Computed values

At the HSE06 level, a Sc self-interstitial in wolframite-type ScNbO4 (P2/c) shows a (+3/+2) charge transition level above the VBM of 3.54 eV, a (+3/+2) charge transition level below the CBM of 1.67 eV, a (+2/+1) charge transition level above the VBM of 3.99 eV, a (+2/+1) charge transition level below the CBM of 1.22 eV, a (+1/0) charge transition level above the VBM of 4.42 eV and a (+1/0) charge transition level below the CBM of 0.79 eV.
According to HSE06, interstitial As in CaAs2O6 (P-31m) has a (+5/+3) charge transition level above the VBM of 1.96 eV, a (+5/+3) charge transition level below the CBM of 3.75 eV, a (+3/+1) charge transition level above the VBM of 2.66 eV, a (+3/+1) charge transition level below the CBM of 3.05 eV, a (+1/0) charge transition level above the VBM of 4.79 eV and a (+1/0) charge transition level below the CBM of 0.92 eV.
At the r2SCAN level, interstitial Mg in amorphous Ga2O3 (mean over sites) (remark: the same calculation in HSE06 failed its lab check; a learned potential made the glass) shows a (+2/0) charge transition level above the VBM of 2.80 eV.
At the HSE06 level, Ga on the La site in glassy LaAlO3 (mean over sites) (remark: this method failed its lab check; a learned potential made the glass; the carrier often lies away from the defect) shows a (+1/0) charge transition level above the VBM of 0.89 eV and a (+1/0) charge transition level below the CBM of 4.38 eV.
At the DD-RSH-CAM level, a Se vacancy in rhombohedral Re6Se7I4 (R3c) (site 18b at 0.07 0.37 0.17) shows a (+1/0) charge transition level above the VBM of 0.52 eV, a (+1/0) charge transition level below the CBM of 2.36 eV, a (0/-1) charge transition level above the VBM of 2.42 eV and a (0/-1) charge transition level below the CBM of 0.46 eV.
At the DD-RSH-CAM level, Li on Ca's site in CaGa2O4 (Pna21) (site 4a at 0.18 0.49 0.05) shows a (+3/0) charge transition level above the VBM of 2.00 eV, a (+3/0) charge transition level below the CBM of 4.75 eV, a (0/-1) charge transition level above the VBM of 2.56 eV and a (0/-1) charge transition level below the CBM of 4.19 eV.
At the HSE06 level, vanadium on the Li site in α-Li2O shows a (0/-1) charge transition level above the VBM of 5.86 eV and a (0/-1) charge transition level below the CBM of 0.79 eV.
According to r²SCAN+rVV10 with HSE06 band edges, O on the F site in monoclinic Ge3F8 (P2_1/c) (site 4e at 0.02 0.56 0.36) has a (0/-1) charge transition level above the VBM of 2.38 eV and a (0/-1) charge transition level below the CBM of 3.50 eV.
At the HSE06 level, a F vacancy in orthorhombic MgF2 (Pbcn) shows a (+1/0) charge transition level above the VBM of 7.25 eV, a (+1/0) charge transition level below the CBM of 2.41 eV, a (0/-1) charge transition level above the VBM of 8.39 eV and a (0/-1) charge transition level below the CBM of 1.27 eV.
According to r²SCAN with HSE06 band edges, Al on Si's site in hexagonal diamond Si (P63/mmc) has a (0/-1) charge transition level above the VBM of 0.04 eV and a (0/-1) charge transition level below the CBM of 0.93 eV. As measured, Si (Fd-3m) has a defect level above the valence band of 67 meV (single crystal, for Al, shallow acceptor) and a defect level above the valence band of 0.069 eV (for Al, acceptor, substitutional).
According to HSE06, Fe on the Al site in corundum (Al2O3) has a (-1/-2) charge transition level above the VBM of 7.54 eV and a (-1/-2) charge transition level below the CBM of 0.56 eV.
According to HSE06, C on the O site in rhombohedral AgNO3 (R3c) has a (0/-1) charge transition level above the VBM of 2.23 eV and a (0/-1) charge transition level below the CBM of 1.35 eV.
At the HSE06 level, a Te vacancy in monoclinic AgInTeSe (Cc) (remark: further charges may be stable) shows a (+2/0) charge transition level above the VBM of 0.25 eV and a (+2/0) charge transition level below the CBM of 0.67 eV.
According to HSE06, Sb on Te's site in Te2O3F2 (P-1) (site 2i at 0.36 0.03 0.76) has a (+1/-1) charge transition level above the VBM of 1.70 eV and a (+1/-1) charge transition level below the CBM of 2.96 eV.
At the DD-RSH-CAM level, Ag vacancy in AgZn3GaS5 (P1) (site 1a at 0.5 0.13 0.4) (remark: further charges may be stable) shows a (+1/0) charge transition level above the VBM of 0.19 eV, a (+1/0) charge transition level below the CBM of 3.31 eV, a (0/-1) charge transition level above the VBM of 0.34 eV and a (0/-1) charge transition level below the CBM of 3.17 eV.
At the r²SCAN with HSE06 band edges level, N on the S site in monoclinic BiGaIr2S6 (P2_1/m) (site 2e at 0.05 0.25 0.8) shows a (0/-1) charge transition level above the VBM of 0.04 eV and a (0/-1) charge transition level below the CBM of 1.61 eV.